| formula | symmetry | functional | result |
|---|---|---|---|
| Ba2Pt4InBi3 | No. 115 | r²SCAN+rVV10 | principal EFG component Vzz at the Ba site -1.04 ×10²¹ V/m²; EFG asymmetry parameter η at the Ba site 0.74; Ba quadrupolar coupling magnitude 5.94 MHz; highest Ba NQR frequency 3.23 MHz; principal EFG component Vzz at the In site -2.16 ×10²¹ V/m²; EFG asymmetry parameter η at the In site 0.00 |
| Cu2ZnSnS4 | No. 121 | r2SCAN | principal EFG component Vzz at the Cu site -1.18 ×10²¹ V/m²; EFG asymmetry parameter η at the Cu site 0.00; Cu quadrupolar coupling magnitude 6.25 MHz; highest Cu NQR frequency 3.13 MHz; principal EFG component Vzz at the Zn site 0.33 ×10²¹ V/m²; EFG asymmetry parameter η at the Zn site 0.00 |
| TlMnTiS3 | Cmcm | r2SCAN | principal EFG component Vzz at the Tl site -6.82 ×10²¹ V/m²; EFG asymmetry parameter η at the Tl site 0.82; principal EFG component Vzz at the Mn site -5.02 ×10²¹ V/m²; EFG asymmetry parameter η at the Mn site 0.04; Mn quadrupolar coupling magnitude 40.1 MHz; highest Mn NQR frequency 12.0 MHz |
| Ta2Mo | I4/mmm | r2SCAN | principal EFG component Vzz at the Ta site -0.36 ×10²¹ V/m²; EFG asymmetry parameter η at the Ta site 0.00; Ta quadrupolar coupling magnitude 27.6 MHz; highest Ta NQR frequency 5.91 MHz; principal EFG component Vzz at the Mo site 0.98 ×10²¹ V/m²; EFG asymmetry parameter η at the Mo site 0.00 |
| Rb2LiVS4 | No. 70 | r²SCAN+rVV10 | principal EFG component Vzz at the S site 1.34 ×10²¹ V/m²; EFG asymmetry parameter η at the S site 0.28; S quadrupolar coupling magnitude 2.24 MHz; highest S NQR frequency 1.14 MHz |
| Zn6Ga8Al | No. 162 | r2SCAN | principal EFG component Vzz at the Zn site 2.76 ×10²¹ V/m²; EFG asymmetry parameter η at the Zn site 0.30; Zn quadrupolar coupling magnitude 8.13 MHz; highest Zn NQR frequency 2.40 MHz; principal EFG component Vzz at the Al site 1.56 ×10²¹ V/m²; EFG asymmetry parameter η at the Al site 0.00 |
| HfZr3BN3 | No. 221 | r2SCAN | principal EFG component Vzz at the N site 1.24 ×10²¹ V/m²; EFG asymmetry parameter η at the N site 0.00; N quadrupolar coupling magnitude 0.615 MHz; highest N NQR frequency 0.461 MHz |
| Cs2AsS5 | No. 2 | r²SCAN+rVV10 | principal EFG component Vzz at the As site 9.94 ×10²¹ V/m²; EFG asymmetry parameter η at the As site 0.27; As quadrupolar coupling magnitude 74.7 MHz; highest As NQR frequency 37.8 MHz |